compound & space group & system & method & result \\
\hline
monoclinic C6H4BO2Cl & C2/c, no. 15 & - & r²SCAN+rVV10 & energy of formation -0.49 eV per atom \\
VGe & P213 & - & r2SCAN & colour CIELAB (L*) 76; colour CIELAB (a*) -2; colour CIELAB (b*) 1; colour CIELAB (C*) 2 \\
orthorhombic Cu2BiS3 & Fdd2, no. 43 & - & r2SCAN & nearest neighbours (Cu–S) 2.28 Å; nearest neighbours (Bi–S) 2.60 Å \\
orthorhombic Ag2Ni3La & Cmmm, no. 65 & using the LaNi3Cu2 cell parameters & SG4 & density of states within about 0.2 eV of the Fermi level 0.546 states/eV per atom \\